## orthorhombic La₂Ga₃ intermetallic (#63)
r²SCAN results
volume of the conventional unit cell: 513.0 Å³
number of formula units Z: 4
volume per atom: 25.65 Å³

## orthorhombic HfNb₇N₈ (hafnium niobium nitride) (#65)
r²SCAN results
cell volume V: 347.4 Å³
number of formula units Z: 2
volume per atom: 10.86 Å³

## α-cristobalite germania
PBE+D3 results
unit cell volume: 178.1 Å³
number of formula units Z: 4
volume per atom: 14.85 Å³

## orthorhombic TiMoGe₄ (titanium molybdenum germanide) (#31)
TPSS results
volume of the conventional unit cell (Z = 2): 194.9 Å³

## monoclinic S₃SeV₄ (#6)
r²SCAN results
volume of the unit cell: 113.1 Å³
number of formula units Z: 1

## Ba5Sb2OTe (P4/mmm)
r²SCAN results
unit cell volume: 349.0 Å³
number of formula units Z: 1
volume per atom: 38.78 Å³

## Zr4AgGa (I422)
HSE results
unit cell volume: 249.9 Å³
number of atoms in the cell: 12

## LuPdSi (Fdd2)
PET-MAD-S 1.6 (machine-learned potential) results
conventional cell volume: 454.7 Å³
number of atoms in the cell: 24
volume per atom: 18.95 Å³

## MgO (F-43m)
rigid-ion Morse (force field) results
volume of the conventional unit cell (Z = 4): 97.00 Å³
volume per atom: 12.13 Å³

## tetragonal Ho₂Fe₃Sb₄ (holmium iron antimonide) (#139)
GGA-PBE results
unit cell volume: 755.6 Å³
number of formula units Z: 4

## Lu3Ni6Si2 (Im-3m)
r²SCAN results
cell volume V: 634.0 Å³
number of formula units Z: 4

## cubic ErVO₃ (erbium vanadium oxide) (#221)
PET-OMat-S (machine-learned potential) results
unit cell volume (Z = 1): 58.15 Å³
volume per atom: 11.63 Å³

## orthorhombic sodium gallium hydride (#63)
optB88-vdW results
cell volume V (Z = 4): 310.6 Å³
volume per atom: 12.94 Å³

## K3Ag2NiCl8 (P-3m1)
r2SCAN+U+rVV10 results
unit-cell volume: 366.9 Å³
number of formula units Z: 1
volume per atom: 26.21 Å³

## cubic Na₆NiCl₈ (sodium nickel chloride) (#225)
r2SCAN+U results
cell volume (Z = 4): 1369 Å³
volume per atom: 22.81 Å³

## tetragonal Ca₂ZrNbO₆ (calcium zirconium niobium oxide) (#87)
GGA-PBE results
cell volume: 260.2 Å³
number of formula units Z: 2

## orthorhombic LaRu₂P₂ (lanthanum ruthenium phosphide) (#69)
HSE12s results
unit cell volume: 344.9 Å³
number of formula units Z: 4
volume per atom: 17.25 Å³

## orthorhombic CsCeCdSe₃ (cesium cerium cadmium selenide) (#63)
PBE0 results
cell volume (Z = 4): 825.8 Å³
volume per atom: 34.41 Å³

## orthorhombic La₂TiO₅ (lanthanum titanium oxide) (#62)
HSE results
conventional cell volume (32 atoms): 492.5 Å³
volume per atom: 15.39 Å³

## rhombohedral PbCdTe₂ (lead cadmium telluride) (#166)
PET-OMAD-S (machine-learned potential) results
volume of the unit cell (hexagonal axes, Z = 3): 359.3 Å³

## cubic Ba₂InO₆P (#225)
HSE results
cell volume V (Z = 4): 489.3 Å³

## Pb3Be2S5 (R-3m)
PET-OMAD-S (machine-learned potential) results
unit cell volume (hexagonal axes, Z = 3): 583.2 Å³
volume per atom: 19.44 Å³

## Nd2CuO4-type La₂O₄Pd
GGA-PBEsol results
unit cell volume: 203.3 Å³
number of formula units Z: 2
volume per atom: 14.52 Å³

## orthorhombic Nb₅Pt₃ intermetallic (#69)
r²SCAN results
unit cell volume: 1082 Å³
number of atoms in the cell: 64

## cubic MnIr₃ intermetallic (#221)
GGA-PBEsol results
cell volume V (Z = 1): 53.72 Å³

## Na2Cu2ZnTe3 (Imm2)
r²SCAN results
unit-cell volume: 388.2 Å³
number of atoms in the cell: 16

## tetragonal As₄BeGe₂Zn (#121)
HSE results
unit cell volume (16 atoms): 338.0 Å³

## LaReH9 (P-6m2)
r²SCAN results
volume of the conventional unit cell: 91.08 Å³
number of formula units Z: 1
volume per atom: 8.280 Å³

## hexagonal Ta₄GaInC₂ (tantalum gallium indium carbide) (#187)
SOGGA results
cell volume: 116.3 Å³
number of formula units Z: 1

## orthorhombic antimony oxybromide (#62)
r2SCAN+rVV10 results
unit cell volume (Z = 4): 282.5 Å³

## kesterite-type copper cadmium tin selenide
PBEsol+D3(BJ) results
unit cell volume (16 atoms): 382.7 Å³

## tetragonal ZrTaRu₂ intermetallic (#123)
HSEsol results
unit cell volume: 63.76 Å³
number of atoms in the cell: 4
volume per atom: 15.94 Å³